{"compound": "SnGdN", "space_group": "P4/nmm", "method": "HSE06", "bulk modulus K [GPa]": 34}
{"compound": "dhcp La", "space_group": "P63/mmc", "method": "PBE0", "bulk modulus K [GPa]": 25, "experimental value": "bulk modulus 24.3 GPa (dhcp)"}